DFT results

potassium cadmium rhodium fluoride (KCd₂RhF₈) (P2/m, #10) by HSE06 => calculated minimum direct energy gap 3.91 eV, bandgap calculated with spin–orbit coupling (SOC) 3.82 eV
Cs2BaSnO4 (I-4) by HSE06 => calculated minimum direct energy gap 4.29 eV, bandgap calculated with spin–orbit coupling (SOC) 4.19 eV, calculated direct band gap with SOC 4.25 eV